Calculated properties

Formula & Symmetry & System & Method & Remark & Result \\
\hline
PtCuNb16 & Cmmm & under biaxial strain of +2.4% in the (010) plane & GFN1-xTB (tight binding) & - & energy relative to the unstrained cell 10.62 meV/atom; mean in-plane stress, positive in tension 3.261 GPa \\
Mo2Co3Si4 & Imm2 & +3.6% biaxial strain in the (001) plane & MACE-MPA-0 (machine-learned potential) & - & energy relative to the unstrained cell 29.37 meV/atom; mean in-plane stress, positive in tension 9.190 GPa \\
PdPtFe6 & Fm-3m & +0.5% uniaxial deformation along [001] & MACE-MPA-0 (machine-learned potential) & - & energy relative to the unstrained cell 0.036 meV/atom; uniaxial stress, positive in tension 0.202 GPa \\
RhV & Cmmm & +1.6% uniaxial deformation along [001] & SevenNet-l3i5 (machine-learned potential) & - & energy relative to the unstrained cell 1.543 meV/atom; uniaxial stress, positive in tension 2.168 GPa \\
AuBiS2 & R-3m & +1.5% biaxial strain in the (0001) plane, other dimensions held & r²SCAN & - & energy relative to the unstrained cell 3.460 meV/atom; mean in-plane stress, positive in tension 1.257 GPa \\
AgLi2AsS4 & I-42m & under biaxial strain of +4.5% in the (100) plane & r²SCAN & - & energy relative to the unstrained cell 10.36 meV/atom; mean in-plane stress, positive in tension 1.753 GPa \\
Ni2AgCu5 & Pmm2 & -2% uniaxial strain along [100] & PET-OMat-S (machine-learned potential) & - & energy relative to the unstrained cell 1.947 meV/atom; uniaxial stress, positive in tension -2.658 GPa \\
cesium uranate & Cmmm & +2% uniaxial deformation along [100] & PBEsol+U & - & energy relative to the unstrained cell 0.593 meV/atom; uniaxial stress, positive in tension 0.366 GPa \\
LaYO3 & Imma & -2% biaxial strain in the (100) plane & PET-OMat-S (machine-learned potential) & - & energy relative to the unstrained cell 10.33 meV/atom; mean in-plane stress, positive in tension -5.388 GPa \\
SnRhNb & F-43m & +1.5% strain along [111], no Poisson relaxation & GGA-PBEsol & - & energy relative to the unstrained cell 3.345 meV/atom; uniaxial stress, positive in tension 3.865 GPa \\
IGZO & R3m & -4.5% strain along [11-20], no Poisson relaxation & optB88-vdW & - & energy relative to the unstrained cell 19.31 meV/atom; uniaxial stress, positive in tension -11.64 GPa \\
GaInB2N4 & I-42m & +1.6% uniaxial deformation along [001] & GGA-PBEsol & - & energy relative to the unstrained cell 2.400 meV/atom; uniaxial stress, positive in tension 5.599 GPa \\
γ-Ta2Ba4O9 & P63/m & +2.4% strain along [1-100], no Poisson relaxation & r²SCAN & - & energy relative to the unstrained cell 4.496 meV/atom; uniaxial stress, positive in tension 3.278 GPa \\
FrCsPb2F6 & Fm-3m & -0.8% biaxial strain in the (111) plane & PET-MAD-S 1.6 (machine-learned potential) & - & energy relative to the unstrained cell 0.484 meV/atom; mean in-plane stress, positive in tension -0.403 GPa \\
V2Nb2Ti3N7 & R3m & under biaxial strain of +0.75% in the (0001) plane & GGA-PBEsol & doubtful & energy relative to the unstrained cell 1.555 meV/atom \\
barium cuprate & Cmmm & -0.8% uniaxial deformation along [010] & r²SCAN+rVV10 & - & energy relative to the unstrained cell 0.705 meV/atom; uniaxial stress, positive in tension -1.880 GPa \\